r2SCAN+rVV10 predicts that La<sub>6</sub>FeBi<sub>2</sub> (Fm-3m) has an absorption cross section per unit volume of a small sphere in water from 400 to 700 nm of 14 μm²/μm³ and an absorption cross section per unit volume of a small sphere in water from 700 to 1350 nm of 7.0 μm²/μm³.

r2SCAN predicts that CaZn5Ga7 (Imm2) has a dip position in the reflection spectrum of 540 nm and a dip reflectance of 81 %.